First-principles data

We ran r²SCAN on orthorhombic Mg₅In₆Ga in Immm, orthorhombic and found that its absorption cross section per unit volume of a small sphere in water from 400 to 700 nm is 4.9 μm²/μm³ and its absorption cross section per unit volume of a small sphere in water from 700 to 1350 nm is 1.6 μm²/μm³.
We ran r2SCAN+rVV10 on tetragonal CdBeTe₂ in I-42d, tetragonal and found that its total magnetic moment per atom is 0.00 μB per atom.